formula; symmetry; theory; result
tetragonal La₂YbS₄; I4̄2d, #122; DFT (r2SCAN); "hull distance 15 meV per atom; cohesive energy of the solid 5.59 eV atom⁻¹; D_calc 5.92 g/cm3; formation enthalpy with spin-orbit coupling -2.479 eV atom⁻¹"
tetragonal ordered Ta₀.₅Nb₀.₅WRu₂Co₄; I4mm, #107; SevenNet-l3i5 (machine-learned potential); average volume per atom 12.9 Å3/atom